{"formula": "NaSbBrF₃", "sg": "R32", "xc": "r²SCAN", "net magnetic moment per formula unit [μB]": 0.00}